Computed values

We ran DFT-LDA on RbNa2H3 in Immm (+0.75% [001] uniaxial strain) and found that its theoretical smallest direct gap is 2.845 eV.